Calculated properties

According to HSE, rubidium iron molybdate (RbFeMo₂O₈) [P3̄, #147] has a computed bandgap energy of 3.95 eV. According to r²SCAN, strontium hexafluoroplumbate (SrPbF₆) [P312, #149] (lattice fixed to that of SrSnF₆) has a static dielectric constant κ of 8.2. According to GGA-PBEsol, NiCrSb₂ [P6₃/mmc, #194] (remark: not the ground state) has a transverse elastic wave velocity in the polycrystal of 2.326 km/s and a Debye temperature from elastic wave velocities of 293.8 K. According to r2SCAN+DMFT at 600 K with a fixed double counting, paramagnetic, Sc₅Co [Cmcm, #63] (double counting: fixed, bands: r2scan, kelvin: 600) has a paramagnetic DMFT band gap of 0.0 eV, a DMFT mass enhancement 1/Z of 1.04, a linear specific-heat coefficient γ (DMFT, per f.u.) of 18.1 mJ/(mol K²), a long-lived local magnetic moment (DMFT) of 0.14 μB and an instantaneous on-site magnetic moment m_inst (DMFT) of 1.384 μB. According to PET-MAD-S 1.6 (machine-learned potential), W₂AlC [P6₃/mmc, #194] (biaxial ε_∥ = -2.25%, (101̄0) plane) has a minimum optical phonon frequency ω_min at the Γ point (imaginary modes negative) of 58.55 cm-1. At the HSE level, a vacant In site in wolframite indium tantalate [P2/c, #13] (remark: further charges may be stable) shows an ε(2+/1+) − E_v of 1.26 eV, an E_c − ε(2+/1+) of 4.04 eV, an ε(1+/1-) − E_v of 1.55 eV, an E_c − ε(1+/1-) of 3.75 eV, an ε(1-/3-) − E_v of 1.62 eV and an E_c − ε(1-/3-) of 3.68 eV. At the r2SCAN+D3(BJ) level, SbTeCl [C2/m, #12] (lattice fixed to that of SbSeCl) shows an average nearest-neighbor distance ⟨d_NN⟩ of 2.838 Å and a Te-site bond length averaged over the 3 nearest neighbours of 2.876 Å. At the r²SCAN level, Cm(SO₄)Cl [P2₁/c, #14] shows a Cl 3p orbital occupancy per atom of 5.4, an occupied Cl 3p band centre relative to the VBM of -1.49 eV, an O 2p orbital occupancy per atom of 4.8 and an occupied O 2p band centre relative to the VBM of -3.22 eV. According to r²SCAN, LuTa₇O₁₉ [P6̄c2, #188] has a hole eff. mass (ab plane) of 5.8 m_0 and a m_h* along c of 12 m_0. According to HSE06 + spin-orbit coupling, the AlGaN (Al fraction 0.625)/AlGaN (Al fraction 0.9375) heterojunction, coherently strained to (0001)-oriented GaN (remark: this method failed a lab check: barrier for holes) has a valence-band edge of the first layer above that of the second layer of 0.127 eV. At the PBE0 level, a S-for-O substitution adjacent to a Li-for-Zn substitution in wurtzite zinc oxide [P6₃mc, #186] (remark: Li_Zn probably holds its hole too weakly here; the host may rearrange around S_O(+2)) shows a binding energy (positive means attraction) for Li_Zn¹⁻ + S_O²⁺ -> (Li_Zn–S_O)¹⁺ of 1.77 eV. According to r²SCAN, K₃BAs₂ [C2/c, #15] has a lattice contribution to the thermal conductivity along a at 300 K (Boltzmann transport, r2SCAN functional) of 0.76 W/(m K), a b-axis lattice thermal conductivity at 300 K from the Boltzmann transport equation with r2SCAN of 0.56 W/(m K), a c-axis lattice thermal conductivity at 300 K from the Boltzmann transport equation with r2SCAN of 0.83 W/(m K), a Λ_50 at 300 K (phonon BTE, r2SCAN) of 11.8 nm, a mean κ_lat at 300 K with no phonon–isotope scattering (r2SCAN phonon BTE) of 0.70 W/(m K) and a 4-phonon to total scattering rate ratio for heat-carrying modes (phonon BTE, r2SCAN, 300 K) of 20.4 %. At the r2SCAN shifted to the HSE06 gap level, sodium dihydrogen phosphate (NaH₂PO₄) [P2₁/c, #14] shows a static refractive index n(0) of 1.51, an electronic part of the relative permittivity (ε_el) of 2.29, a real refractive index (589 nm) of 1.52, a zero-frequency electronic birefringence Δn(0) of 0.025, a birefringence value (Δn) at λ = 589 nm of 0.025 and a V_d of 87. Experimentally, it has a refractive index of 1.517 (at 589 nm, greatest principal value). According to r²SCAN, Mn₃Se₂S₄ [P2₁/c, #14] has a rigidity modulus of 35 GPa and a Young's modulus (Y) of 89 GPa. At the r²SCAN level, CaNi₂In₅ [Immm, #71] shows a d_NN(Ni–In) of 2.49 Å and a d_NN(Ca–In) of 3.52 Å. According to r²SCAN, BaPd₂Ag₃ [P6/mmm, #191] has a width of the hyperbolic region of 0.00 eV and an average imaginary part of the interband relative permittivity (800–2500 nm) of 21. At the r²SCAN level, Ca₆Pt₅Ag [Cmmm, #65] shows a D(E_F) of 0.17 per eV per atom. According to r²SCAN, BaMg₃ [Cmcm, #63] has a formation energy of -0.02 eV atom⁻¹. According to r2SCAN+rVV10, HfGeF8 [C2/c] has a volume per atom of 11.9 Å^3/atom. At the PET-OMat-S (machine-learned potential) level, Ti₅Cd₂ [C2/m, #12] shows a bulk modulus K of 94 GPa. At the TM level, ZrTiSe2Te2 [P3m1] (at 3 GPa) shows a N(E) within ~0.2 eV of E_F of 0.339 states/eV per atom. According to LC-ωPBE, B₃N₂P [C222, #21] has a computed min. direct gap of 7.506 eV. At the r2SCAN+rVV10 level, AuSn₃Se₂ [I4/mmm, #139] shows a Se 4p-band center vs. E_F (occupied states) of -3.77 eV. According to r2SCAN+rVV10 with independent particles and HSE06's gap, where absorption reaches 1 per μm, Li2BaTe2 [I4/mmm] (remark: 0.36 eV above the gap) has a threshold energy hν for an absorption coefficient of 1 per micron of 2.40 eV.